DFT results

rhombohedral Sb4Se3 [#166]
functional: DFT (r2SCAN)
energy of formation: -0.18 eV per atom

tetragonal GaNi4Y2Si3(112) slab [#115], ISPIN = 1
functional: DFT (r2SCAN)
surface energy: 1.61 J/m²

rhombohedral ScCaSe2 [#166]
functional: DFT (r2SCAN)
elastic constant (C11): 125 GPa
elastic constant (C12): 32.8 GPa
elastic constant (C13): 45.6 GPa
elastic constant (C33): 116 GPa
elastic constant (C44): 58.4 GPa
elastic constant (C14): 18.0 GPa

NiSbSe4 [P2/m]
functional: r2SCAN+rVV10
quadrupole coupling size (Sb): 46.8 MHz
highest NQR line (Sb): 12.7 MHz

Be2Ge2AsP3 [C2], C on P's site, site 2b at 0 0.78 0.5
functional: DD-RSH-CAM
transition level above valence band (0/-1): 0.04 eV
transition level below conduction band (0/-1): 1.49 eV

orthorhombic Nb2SrO4 [#57], oxygen monovacancy, crystallographic site 4d, (x, y, z) = (0.49, 0.65, 0.25)
functional: hybrid DFT (HSE06)
transition level above valence band (0/-1): 1.47 eV
transition level below conduction band (0/-1): 0.42 eV

cubic Fe7Zr4Si6 [#229]
functional: DFT (r2SCAN)
volume: 14.2 Å³ per atom

PdGaGe [F-43m]
functional: DFT (r2SCAN)
energy of formation: -0.32 eV per atom

orthorhombic CrMo3V2 [#65]
functional: DFT (r2SCAN)
colour CIELAB (L*): 82
colour CIELAB (a*): 0.00
colour CIELAB (b*): 3
colour CIELAB (C*): 3

Ccce AuSn4(010)/P2_1/m TiS3(10-1)
functional: r2SCAN+rVV10 with HSE06 band edges
remark: this method failed a lab check: a barrier's change between two metals on one substrate
electron barrier: 0.26 eV
hole barrier: 0.83 eV

α-Fe2O3 [R-3c], at 10 GPa
functional: WC
remark: doubtful: the result may owe much to the strain of another method's geometry
computed band gap: 0.00 eV
lab value: Fe2O3 (hematite, R-3c) at ambient pressure: band gap 2.2 eV

Ta7Nb7V7C12P2 [P1], close pair
functional: HSE12s+SOC
remark: doubtful: it includes the strain energy of another functional's geometry
interaction energy of the pair (negative for attraction): -1.365 eV

trigonal Co2ZnF6 [#162]
functional: r2SCAN+U
Neel temperature: 18 K
mean field temperature: 32 K
Curie Weiss temperature: 26 K
magnon bandwidth: 11 meV
fastest magnon speed: 0.55 km/s
slowest magnon speed: 0.36 km/s

monoclinic BeSb2 [#15], 121Sb Mössbauer parameters
functional: r2SCAN+rVV10
mean isomer shift against InSb: 0.15 mm/s

YIr4In [F-43m]
functional: DFT (r2SCAN)
mean Bader charge (Y): 1.76 e
mean Bader charge (Ir): -0.65 e
mean Bader charge (In): 0.82 e

C14H8AuP6O2 [P-1], at 3 GPa
functional: r2SCAN+D3(BJ)
volume: 11.2 Å³ per atom

rhombohedral Ag6CsCl12 [#148]
functional: r2SCAN+rVV10
bulk modulus: 25 GPa

Hg3GeO4 [P1], gap: HSE06, wavelength: 589, thickness: 500
functional: r2SCAN with independent particles and HSE06's gap
spread of the onset of absorption between polarisations: 0.06 eV
absorption coefficient at 589 nm: 0.00 per μm
limiting solar efficiency of a film 500 nm thick: 0.5 %
electronic permittivity by independent particles: 4.45
Abbe number: 14.7

CsYTe3O8 [R-3]
functional: r2SCAN shifted to the HSE06 gap
refractive index at 589 nm (across c): 2.04
refractive index at 589 nm (along c): 2.03

orthorhombic In3Au3Nd [#59]
functional: DFT (r2SCAN)
bulk modulus: 84 GPa

NbFeB3 [Cmcm]
functional: DFT (r2SCAN)
states at the Fermi level: 0.30 per eV per atom

orthorhombic VZn2O4 [#74]
functional: r2SCAN+U
largest atomic moment: 0.80 μB
magnetisation: 0.00 T
lead of parallel spins over the best other order: -7 meV per magnetic atom

tetragonal V5Si3 [#140]
functional: DFT (PBEsol)
density: 5.56 g/cm³
energy above competing phases: -69 meV/atom
states at Fermi level: 0.63 per eV per atom
lab value: density 5.27 g/cm³

rhombohedral Al2In2PAs3 [#160], under +2.25% shear between [1-100] and [11-20]
functional: hybrid DFT (HSE06)
mean distance to the nearest neighbour: 2.492 Å
shortest distance from As to its first shell of neighbours: 2.447 Å
longest distance from As to its first shell of neighbours: 2.647 Å